Calculated properties

DFT-r2SCAN run on Ge1 Pd1 Sc2 [P2₁/m] finished: width of hyperbolic range = 0.00 eV, mean interband ε2 from 800 to 2500 nm = 35